As measured, GdVO4 (I41/amd) has a thermal conductivity of 9.9 W/(m K) (zircon, single crystal, along a, 300 K, undoped). zircon-type GdVO4 was studied in Boltzmann equation in r2SCAN (remark: without scattering by spins), where its κ_ph anisotropy ratio (max/min, 300 K, r2SCAN-BTE) equals 1.24, its 300 K lattice thermal conductivity (LTC) in the lowest-κ direction from r2SCAN Boltzmann transport calculations equals 7.51 W/m·K and its average κ_L at 300 K (BTE, r2SCAN) equals 8.11 W/m·K. Bi2SbTe3 (P-3m1, No. 164) was studied in Boltzmann equation in r2SCAN+rVV10 (remark: without scattering by electrons; metallic, and in good metals electrons carry most of the heat; the lattice part leaves out scattering by electrons, so may be too high), where its κ_ph anisotropy ratio (max/min, 300 K, r2SCAN-BTE) equals 4.74, its lattice thermal conductivity along the least conductive direction at 300 K (dispersion-corrected r2SCAN) equals 0.458 W/m·K and its average κ_L at 300 K (BTE, r2SCAN) equals 1.60 W/m·K. Within Boltzmann equation in r2SCAN+rVV10, ordered Mg0.5Cd0.5Te (P-4m2, No. 115) is found to have a κ_ph anisotropy ratio (max/min, 300 K, r2SCAN-BTE) of 1.14, a 300 K lattice thermal conductivity (LTC) in the lowest-κ direction from r2SCAN Boltzmann transport calculations of 4.85 W/m·K, a r2SCAN+vdW average phonon linewidth-to-frequency ratio at 300 K of 1.3 % and an average κ_L at 300 K (BTE, r2SCAN) of 5.29 W/m·K. NaMn3I8 (R-3m, No. 166) was studied in Boltzmann equation in r2SCAN+rVV10 (remark: without scattering by electrons or spins; metallic, and in good metals electrons carry most of the heat; the lattice part leaves out scattering by electrons, so may be too high), where its κ_ph anisotropy ratio (max/min, 300 K, r2SCAN-BTE) equals 2.85, its 300 K lattice thermal conductivity (LTC) in the lowest-κ direction from r2SCAN Boltzmann transport calculations equals 0.41 W/m·K and its average κ_L at 300 K (BTE, r2SCAN) equals 0.92 W/m·K.